K2Ag3Mn3Te6 (Imm2) by r2SCAN+rVV10 (remark: the magnetic order is undecided) → net moment 4.33 μB/formula unit
Sr2CeZrO6 (R3) by r2SCAN → net moment 0.00 μB/formula unit